Q: What does r²SCAN give for CsAsTe<sub>2</sub> (P4/mbm, #127)?
A: The volume of the unit cell (Z = 2) is 313.6 Å³.

Q: What does r²SCAN give for GdNaOSe (I-4m2, #119)?
A: The volume of the unit cell is 341.0 Å³ and the number of atoms in the cell is 16.

Q: What does GGA-PBEsol give for B1 ZnS?
A: The volume of the unit cell (8 atoms) is 126.1 Å³ and the volume per atom is 15.76 Å³.

Q: What does r²SCAN give for NiCu<sub>2</sub>SiSe<sub>2</sub>Te<sub>2</sub> (C2, #5)?
A: The volume of the unit cell (Z = 2) is 359.4 Å³.